Computed values

With r²SCAN, we obtain for cubic Pt4LaSi12 (Im-3, #204) a unscreened plasma energy of free electrons of 3.92 eV, a lowest plasmon of 17.49 eV, a sunlight absorbed by an opaque piece of 41 %, a daylight through a 10 nm film of 30 % and a mean interband ε2 from 800 to 2500 nm of 46.
Calculations on YSbS (P4/nmm) with r²SCAN yield a unscreened plasma energy of free electrons of 5.02 eV, a least unscreened plasma energy over polarisations of 0.35 eV, a lowest plasmon of 16.71 eV, a sunlight absorbed by an opaque piece of 49 % and a width of hyperbolic range of 0.92 eV.
Calculations on trigonal In2Zn2MgBa (P-3m1, #164) with r²SCAN yield a unscreened plasma energy of free electrons of 4.51 eV, a least unscreened plasma energy over polarisations of 3.87 eV, a lowest plasmon of 10.47 eV, a plasmonic quality −ε1/ε2 at 633 nm of 0.23, a sunlight absorbed by an opaque piece of 39 % and a daylight through a 10 nm film of 18 %.
With r²SCAN, we obtain for monoclinic Ga2InLa8 (C2/m, #12) a unscreened plasma energy of free electrons of 2.26 eV, a least unscreened plasma energy over polarisations of 1.87 eV, a lowest plasmon of 10.16 eV, a plasmonic quality −ε1/ε2 at 633 nm of 0.31, a sunlight absorbed by an opaque piece of 34 % and a daylight through a 10 nm film of 19 %.
Calculations on orthorhombic Cd3Tb (Cmcm, #63) with r²SCAN yield a unscreened plasma energy of free electrons of 4.59 eV, a least unscreened plasma energy over polarisations of 3.92 eV, a lowest plasmon of 10.55 eV, a plasmonic quality −ε1/ε2 at 633 nm of 0.51, a sunlight absorbed by an opaque piece of 37 % and a daylight through a 10 nm film of 31 %.
Calculations on rhombohedral Zn17Y2 (R-3m, #166) with r²SCAN yield a unscreened plasma energy of free electrons of 4.45 eV, a least unscreened plasma energy over polarisations of 4.37 eV, a lowest plasmon of 12.74 eV, a sunlight absorbed by an opaque piece of 35 %, a daylight through a 10 nm film of 14 % and a width of hyperbolic range of 0.00 eV.
Calculations on tetragonal Ir12Hf3Sc (P4/mmm, #123) with r²SCAN yield a unscreened plasma energy of free electrons of 5.66 eV, a least unscreened plasma energy over polarisations of 5.36 eV, a lowest plasmon of 13.94 eV, a plasmonic quality −ε1/ε2 at 633 nm of 0.01, a sunlight absorbed by an opaque piece of 38 % and a daylight through a 10 nm film of 23 %.
With r²SCAN, we obtain for orthorhombic Pt3Sc2Si5 (Cmc2_1, #36) a unscreened plasma energy of free electrons of 1.66 eV, a least unscreened plasma energy over polarisations of 1.10 eV, a lowest plasmon of 19.73 eV, a sunlight absorbed by an opaque piece of 49 %, a daylight through a 10 nm film of 20 % and a width of hyperbolic range of 0.00 eV.
With r²SCAN, we obtain for tetragonal Rh4Mg3La (P4/mmm, #123) a unscreened plasma energy of free electrons of 4.57 eV, a least unscreened plasma energy over polarisations of 4.31 eV, a lowest plasmon of 13.18 eV, a plasmonic quality −ε1/ε2 at 633 nm of 0.18, a sunlight absorbed by an opaque piece of 40 % and a daylight through a 10 nm film of 26 %.
With r²SCAN, we obtain for tetragonal NiNb4Ge (P4/mcc, #124) a unscreened plasma energy of free electrons of 2.52 eV, a least unscreened plasma energy over polarisations of 2.08 eV, a lowest plasmon of 19.18 eV, a sunlight absorbed by an opaque piece of 40 %, a daylight through a 10 nm film of 17 % and a width of hyperbolic range of 0.00 eV.
With r²SCAN, we obtain for monoclinic AlGa8Zn2 (C2/m, #12) a unscreened plasma energy of free electrons of 6.44 eV, a least unscreened plasma energy over polarisations of 5.27 eV, a lowest plasmon of 13.60 eV, a plasmonic quality −ε1/ε2 at 633 nm of 0.58, a sunlight absorbed by an opaque piece of 22 % and a daylight through a 10 nm film of 9 %.
Calculations on tetragonal InNi2Ti2 (P4/mbm, #127) with r²SCAN yield a unscreened plasma energy of free electrons of 3.54 eV, a least unscreened plasma energy over polarisations of 2.10 eV, a lowest plasmon of 14.40 eV, a plasmonic quality −ε1/ε2 at 633 nm of 0.09, a sunlight absorbed by an opaque piece of 41 % and a daylight through a 10 nm film of 18 %.